Computed values

crystal	symmetry	functional	result
MnH2	Fm-3m	GGA-PBEsol	V/N 5.7 Å3/atom
Ca2ScPd3	P4/mmm	r²SCAN	interband ε_2 at 0.5 eV 44; interband ε_2 at 0.75 eV 51; interband ε_2 at 1 eV 36; interband ε_2 at 1.25 eV 26; interband ε_2 at 1.5 eV 14; interband ε_2 at 2 eV 6.8